Q: What does r2SCAN+rVV10 give for NbOCl2 in C2?
A: The density is 3.71 g/cm³, the energy above competing phases is -37 meV/atom and the cohesive energy is 5.19 eV/atom.

Q: What does r2SCAN give for MgAgSn in F-43m?
A: The density is 6.13 g/cm³, the energy above competing phases is -8 meV/atom, the cohesive energy is 2.77 eV/atom and the states at Fermi level is 0.34 per eV per atom.

Task: estimate the r2SCAN result for SrPd2Ge2 in I4/mmm.
Answer: density 7.44 g/cm³, energy above competing phases -35 meV/atom, cohesive energy 4.28 eV/atom and states at Fermi level 0.53 per eV per atom

Q: What does r2SCAN+rVV10 give for Li2PdBr6 in P-31m?
A: The density is 4.38 g/cm³, the energy above competing phases is -20 meV/atom and the cohesive energy is 2.79 eV/atom.

Task: estimate the r2SCAN+rVV10 result for LuHf2Ru3Si3 in Ama2.
Answer: density 10.81 g/cm³, energy above competing phases 13 meV/atom, cohesive energy 6.80 eV/atom and states at Fermi level 0.26 per eV per atom

Task: estimate the r2SCAN result for Rb4P2O7 in Cm.
Answer: density 3.47 g/cm³, energy above competing phases 26 meV/atom and cohesive energy 4.66 eV/atom

Task: estimate the r2SCAN+rVV10 result for Sr2CdN2 in I4/mmm.
Answer: density 5.23 g/cm³, energy above competing phases 37 meV/atom and cohesive energy 3.55 eV/atom

Q: What does r2SCAN give for D022 TaPd3?
A: The density is 13.68 g/cm³, the cohesive energy is 5.55 eV/atom and the states at Fermi level is 0.33 per eV per atom.

Task: estimate the PBE result for TmIn in Pm-3m.
Answer: density 9.14 g/cm³, energy above competing phases 8 meV/atom and states at Fermi level 0.59 per eV per atom

Task: estimate the r2SCAN+U result for MnPdF4 in Cmmm.
Answer: density 4.84 g/cm³ and energy above competing phases 14 meV/atom

Task: estimate the r2SCAN result for MgMnCo4 in F-43m.
Answer: density 6.87 g/cm³, cohesive energy 4.01 eV/atom and states at Fermi level 0.66 per eV per atom

Task: estimate the PBE result for LuPO4 in Cmcm.
Answer: density 5.57 g/cm³, energy above competing phases 68 meV/atom and cohesive energy 6.25 eV/atom
In the lab, LuPO4 (I41/amd) shows a density of 6.53 g/cm³.